Computed values

Li4SnS4 in C2/c
functional: r²SCAN
unit cell volume (36 atoms): 691.6 Å³

Ti5TaC3 in P-3m1
functional: r²SCAN
unit cell volume (Z = 4): 482.0 Å³
volume per atom: 13.39 Å³

ZnGaAlO4 in I-4
functional: r²SCAN
unit cell volume: 174.2 Å³
number of formula units Z: 2

V3IrRh in Cmmm
functional: GGA-PBEsol
conventional cell volume (20 atoms): 267.3 Å³
volume per atom: 13.36 Å³

MgPd5Bi in P4/mmm
functional: r²SCAN
cell volume (7 atoms): 122.1 Å³

CaAuGa in C2/m
functional: r²SCAN
cell volume (12 atoms): 257.5 Å³

B33 ZrNi in Cmcm
functional: LAK
cell volume (8 atoms): 138.8 Å³

Th2ScH6 in Immm
functional: r2SCAN+rVV10
volume of the unit cell (18 atoms): 218.0 Å³

Se2O in C2
functional: r2SCAN+D3(BJ)
unit cell volume (6 atoms): 119.7 Å³

BePb3S4 in R-3m
functional: r²SCAN
volume of the conventional unit cell (hexagonal axes): 546.2 Å³
number of atoms in the cell: 24
volume per atom: 22.76 Å³

orthorhombic perovskite KCaF3
functional: GGA-PBE
volume of the unit cell: 345.6 Å³
number of formula units Z: 4
volume per atom: 17.28 Å³

TiCuInAl in P4mm
functional: PET-OMat-S (machine-learned potential)
volume of the unit cell: 65.58 Å³
number of atoms in the cell: 4